1. NaCa2OsO6 (P21/c): r2SCAN, with independent particles optical constant k of the film at 365 nm 1.78, film RI at 365 nm 1.90
2. orthorhombic LuTeBr (No. 59): r2SCAN+rVV10 ΔE_hull 22 meV atom⁻¹, cohesive energy 4.61 eV per atom, crystallographic density Dx 6.44 g/cm3, ΔHf (incl. SOC) -1.746 eV per atom
3. cubic GaNbF6 (No. 225): r2SCAN meta-GGA calculated smallest direct gap 3.364 eV
4. orthorhombic CaLaCu (No. 63): GGA-PBEsol mean density of states in a window of roughly ±0.2 eV centred on EF 1.087 states/eV per atom, G_Hill 11.69 GPa, Hill-averaged Young's modulus 30.75 GPa, Poisson's ratio νH in the Hill approximation 0.316, polycrystalline P-wave velocity 3.072 km s⁻¹, polycrystalline transverse sound velocity 1.594 km s⁻¹
5. 1T-TiS2 (No. 164), substitutional fluorine impurity at the sulfur site, in the growth that favours it most: r2SCAN+rVV10 with HSE06 band edges defect formation energy of the +1 charge state for EF at the valence band edge 0.06 eV, defect formation energy of the 0 charge state for EF at the valence band edge 0.68 eV
6. hexagonal LuNi4B (No. 191): r2SCAN meta-GGA lutetium 5d density of states at the Fermi energy per eV per lutetium atom 0.26, lutetium 4f density of states at the Fermi energy per eV per lutetium atom 0.003, nickel 3d density of states at the Fermi energy per eV per nickel atom 0.36, boron 2p density of states at the Fermi energy per eV per boron atom 0.24
7. tetragonal Sr8CrRh3O16 (No. 121): r2SCAN meta-GGA magnetic moment 0.0 μ_B/atom
8. Fe6Co3Si2Ge (C2/m): r2SCAN meta-GGA average distance d_avg from Ge to the 12 nearest atoms 2.554 Å, average distance d_avg from Si to the 12 nearest atoms 2.537 Å
9. tetragonal MgCuIn (No. 107): HSE06 hybrid DFT (remark: doubtful: it includes the strain energy of another functional's geometry) E_f 0.0 eV per atom
10. Sc5InN6 (P-3m1): PET-OMAD-S (machine-learned potential) incompressibility 196 GPa
11. monoclinic Ba2Ni2Ge2N (No. 12): r2SCAN meta-GGA barium 5d density of states at the Fermi energy per eV per barium atom 0.31, nickel 3d density of states at the Fermi energy per eV per nickel atom 0.45, germanium 4s density of states at the Fermi energy per eV per germanium atom 0.020, germanium 4p density of states at the Fermi energy per eV per germanium atom 0.38, nitrogen 2p density of states at the Fermi energy per eV per nitrogen atom 0.29
12. rock-salt ErAs, valence-band holes: HSE06 hybrid DFT S (600 K, doping 1e+18 cm⁻³) -10 uV/K, S (600 K, doping 1e+19 cm⁻³) -10 uV/K, S (600 K, doping 1e+20 cm⁻³) -8 uV/K, S (600 K, doping 1e+21 cm⁻³) 24 uV/K